Simulation summary

[r2SCAN meta-GGA] Y2MoO3(SeO3)3 (P-1), self-trapped electron: trapping energy = 0.72 eV, depth of the level below the bottom of the conduction band = 1.59 eV, lattice deformation energy = 0.87 eV
[HSE06 hybrid DFT] intermetallic Hf4FeGa (P4/mcc), (110) face, 9.0 Å thick film: theoretical E_gap = 0.0 eV